Computed values

At the PBEsol level, MgZn in Fd-3m, cubic shows a unit-cell volume of 273.3 Å³ and a number of formula units Z of 8.